Q: What does r²SCAN with HSE06 band edges give for a Cu_Nb center in copper niobium oxide (CuNb13O33) [C2/m, monoclinic] (atomic position 4i: 0.14, 0, 0.97) (remark: further charges may be stable; By its imaginary polar vibration the perfect crystal would distort at 0 K, and these numbers are for the undistorted form)?
A: The triple acceptor level (2-/3-) below E_c is 1.67 eV, the transition level (3-/4-) above E_v is 1.95 eV and the transition level (3-/4-) below E_c is 0.03 eV.

Task: estimate the r²SCAN with HSE06 band edges result for La vacancy in La4Si2O7S3 [I41/amd] (site 16h at 0 0.01 0.34).
Answer: double donor level (2+/+) below E_c 3.60 eV, transition level (+/2-) above E_v 0.94 eV, transition level (+/2-) below E_c 2.80 eV, triple acceptor level (2-/3-) above E_v 1.24 eV and triple acceptor level (2-/3-) below E_c 2.51 eV

Task: estimate the r²SCAN with HSE06 band edges result for an Al_Ti center in indium titanium oxide (In2Ti2O7) [C2/m, monoclinic].
Answer: double donor level (2+/+) below E_c 4.00 eV, donor level (+/0) above E_v 1.16 eV, donor level (+/0) below E_c 3.71 eV, acceptor level (0/-) above E_v 1.22 eV and acceptor level (0/-) below E_c 3.64 eV

Q: What does r²SCAN with HSE06 band edges give for a Va_W center in Tb3WO9B [P6_3, hexagonal] (remark: further charges may be stable; 4f levels left out)?
A: The transition level (4+/3+) below E_c is 4.32 eV, the transition level (3+/0) above E_v is 1.70 eV, the transition level (3+/0) below E_c is 3.16 eV, the acceptor level (0/-) above E_v is 1.86 eV and the acceptor level (0/-) below E_c is 3.00 eV.

Q: What does HSE06 give for Ca vacancy in Ca2HfZrO6 [P21/c] (remark: further charges may be stable)?
A: The transition level (4+/3+) below E_c is 5.70 eV, the triple donor level (3+/2+) below E_c is 5.33 eV, the transition level (2+/2-) above E_v is 1.26 eV and the transition level (2+/2-) below E_c is 4.59 eV.

Task: estimate the r²SCAN with HSE06 band edges result for a Fe_Mg center in beta-magnesium molybdate [C2/m, monoclinic] (atomic position 4i: 0.2, 0, 0.36).
Answer: double donor level (2+/+) below E_c 4.85 eV, donor level (+/0) above E_v 2.93 eV, donor level (+/0) below E_c 2.27 eV, acceptor level (0/-) above E_v 4.79 eV and acceptor level (0/-) below E_c 0.40 eV